Computed values

AlN
functional: r2SCAN+D3
remark: the highest polar mode's
zone-centre transverse optical phonon frequency: 686 1/cm
lab value: zone-centre TO phonon 667 cm⁻¹ (wurtzite, E1, whisker, Raman scattering)